DFT results

Compound; Symmetry; Functional; Result
CuGa₂GeO₆; P1; r2SCAN; "nearest-neighbour bond length d(Ge–O) 1.85 Å; nearest-neighbour bond length d(Ga–O) 1.89 Å; nearest-neighbour bond length d(Cu–O) 1.93 Å"
Fr₃H₇Ru; Fmm2; r2SCAN; "nearest-neighbour bond length d(Ru–H) 1.64 Å; nearest-neighbour bond length d(Fr–H) 2.97 Å"
C24H37AuCl4O10; P-1; r²SCAN+rVV10; "nearest-neighbour bond length d(H–O) 0.98 Å; nearest-neighbour bond length d(H–C) 1.08 Å; nearest-neighbour bond length d(C–O) 1.36 Å; nearest-neighbour bond length d(Au–Cl) 2.29 Å"
AgI2Br; P21/c; r²SCAN+rVV10; "nearest-neighbour bond length d(Ag–Br) 2.71 Å; closest I–I contact distance 2.83 Å"
O₇Sc₃Ta; Cmcm; r2SCAN; "nearest-neighbour bond length d(Ta–O) 1.95 Å; nearest-neighbour bond length d(Sc–O) 2.04 Å"
F₇SmSn; P2₁/c; r2SCAN; "nearest-neighbour bond length d(Sn–F) 1.96 Å; nearest-neighbour bond length d(Sm–F) 2.24 Å"
Ag₂As₂O₇; C2/c; r2SCAN; "nearest-neighbour bond length d(As–O) 1.66 Å; nearest-neighbour bond length d(Ag–O) 2.08 Å"
CsO₄PZn; P2₁/c; r2SCAN; "nearest-neighbour bond length d(P–O) 1.52 Å; nearest-neighbour bond length d(Zn–O) 1.92 Å; nearest-neighbour bond length d(Cs–O) 3.03 Å"
AgO₆V₂; P1̄; r2SCAN; "nearest-neighbour bond length d(V–O) 1.66 Å; nearest-neighbour bond length d(Ag–O) 2.10 Å"
AgF₆LuRb₂; I4/m; r2SCAN; "nearest-neighbour bond length d(Lu–F) 2.12 Å; nearest-neighbour bond length d(Ag–F) 2.42 Å; nearest-neighbour bond length d(Rb–F) 2.88 Å"
Au₂Cl₃IK₆; C2/m; r²SCAN+rVV10; "nearest-neighbour bond length d(K–Cl) 3.10 Å; nearest-neighbour bond length d(K–Au) 3.28 Å; nearest-neighbour bond length d(K–I) 3.39 Å"
Ca₂Rh; I4/mmm; r²SCAN+rVV10; nearest-neighbour bond length d(Ca–Rh) 2.94 Å
Fe₂Pd₈Sb; C2/m; r2SCAN; "nearest-neighbour bond length d(Fe–Pd) 2.55 Å; nearest-neighbour bond length d(Pd–Sb) 2.67 Å"
Nb₂TaTi; P4/mmm; r2SCAN; "nearest-neighbour bond length d(Ta–Nb) 2.85 Å; nearest-neighbour bond length d(Ti–Nb) 2.85 Å"
AlC₂GaTa₄; P6̄m2; r2SCAN; "nearest-neighbour bond length d(Ta–C) 2.18 Å; nearest-neighbour bond length d(Ta–Ga) 2.80 Å; nearest-neighbour bond length d(Ta–Al) 2.85 Å"
Bi₄Pd₅; I4/m; r2SCAN; "nearest-neighbour bond length d(Pd–Bi) 2.75 Å; closest Pd–Pd contact distance 2.86 Å"
CuGaY₄; C2/c; r2SCAN; "nearest-neighbour bond length d(Y–Cu) 2.74 Å; nearest-neighbour bond length d(Y–Ga) 2.98 Å"
CsCuPu₂S₄; Cmcm; r2SCAN; "nearest-neighbour bond length d(Cu–S) 2.33 Å; nearest-neighbour bond length d(Pu–S) 2.76 Å; nearest-neighbour bond length d(Cs–S) 3.39 Å"
AcMg₂N₄V; Pmn2₁; r2SCAN; "nearest-neighbour bond length d(V–N) 1.80 Å; nearest-neighbour bond length d(Mg–N) 2.07 Å; nearest-neighbour bond length d(Ac–N) 2.48 Å"
AlPt₃Sr₂Zn₄; P4̄m2; r2SCAN; "nearest-neighbour bond length d(Pt–Zn) 2.57 Å; nearest-neighbour bond length d(Zn–Al) 2.61 Å; nearest-neighbour bond length d(Sr–Pt) 3.18 Å"
Sn2P2S6; Pc; r²SCAN+rVV10; "nearest-neighbour bond length d(P–S) 2.01 Å; nearest-neighbour bond length d(Sn–S) 2.70 Å"
La2MnIr3P4; P-4m2; r2SCAN; "nearest-neighbour bond length d(Ir–P) 2.36 Å; nearest-neighbour bond length d(Mn–P) 2.49 Å; nearest-neighbour bond length d(La–P) 3.14 Å"
Zr2PtGe; P21/m; r2SCAN; "nearest-neighbour bond length d(Pt–Ge) 2.63 Å; nearest-neighbour bond length d(Zr–Pt) 2.75 Å; nearest-neighbour bond length d(Zr–Ge) 2.79 Å"
C₁₀H₁₆O₄S₂; P1̄; r²SCAN+rVV10; "nearest-neighbour bond length d(C–H) 1.09 Å; nearest-neighbour bond length d(C–O) 1.21 Å; nearest-neighbour bond length d(C–S) 1.81 Å"
O₈Se₂SrU; P1̄; r2SCAN; "nearest-neighbour bond length d(Se–O) 1.67 Å; nearest-neighbour bond length d(U–O) 1.78 Å; nearest-neighbour bond length d(Sr–O) 2.45 Å"
AuFePd₂; P4/mmm; r2SCAN; "nearest-neighbour bond length d(Fe–Pd) 2.60 Å; nearest-neighbour bond length d(Pd–Au) 2.86 Å"
AgCrHfS₄; Imma; r2SCAN; "nearest-neighbour bond length d(Cr–S) 2.44 Å; nearest-neighbour bond length d(Ag–S) 2.46 Å; nearest-neighbour bond length d(Hf–S) 2.54 Å"
Ir₃Mg₂PdSn₄; P4̄m2; r2SCAN; "nearest-neighbour bond length d(Ir–Sn) 2.58 Å; nearest-neighbour bond length d(Pd–Sn) 2.63 Å; nearest-neighbour bond length d(Mg–Ir) 3.12 Å"
CoIr₂Sc₄Zn; R3̄m; r2SCAN; "nearest-neighbour bond length d(Sc–Co) 2.73 Å; nearest-neighbour bond length d(Sc–Ir) 2.76 Å; nearest-neighbour bond length d(Sc–Zn) 2.81 Å"
As₂F₁₃FeH₃O; Pnma; r²SCAN+U+rVV10; "nearest-neighbour bond length d(H–O) 0.98 Å; nearest-neighbour bond length d(H–F) 1.63 Å; nearest-neighbour bond length d(As–F) 1.71 Å; nearest-neighbour bond length d(Fe–F) 1.91 Å"
Cs2GaSb2; Pnma; r²SCAN+rVV10; "nearest-neighbour bond length d(Ga–Sb) 2.55 Å; nearest-neighbour bond length d(Cs–Sb) 3.80 Å"
Cl₄F₂In₂Nb; C2/m; r²SCAN+rVV10; "nearest-neighbour bond length d(Nb–F) 1.90 Å; nearest-neighbour bond length d(Nb–Cl) 2.46 Å; nearest-neighbour bond length d(In–F) 2.94 Å"